Ni1 Sn1 Y1 (#62) was studied in the RPA on formation and cohesion (on r2SCAN's orbitals), where its cohesive energy by the RPA equals 4.73 eV per atom.
Within r2SCAN+rVV10, C2/m NbAs2(10-1) on P6/mmm LaGa2(10-12) is found to have a work of separation of 2.36 J/m², a shortest distance across of 2.54 Å and a contact potential of 2.53 eV.
Within r2SCAN meta-GGA, Mo5 Ni1 V6 (#71) is found to have a unscreened plasma energy of free electrons of 4.31 eV, a least unscreened plasma energy over polarisations of 4.07 eV, a lowest plasmon of 11.20 eV, a plasmonic quality −ε1/ε2 at 633 nm of 0.26, a sunlight absorbed by an opaque piece of 32 % and a daylight through a 10 nm film of 15 %.
B6 Nb1 Ta4 (#65) was studied in r2SCAN meta-GGA, where its states at the Fermi level per eV per atom of its element (Ta 5d) equals 0.40, its states at the Fermi level per eV per atom of its element (Nb 4d) equals 0.51 and its states at the Fermi level per eV per atom of its element (B 2p) equals 0.061.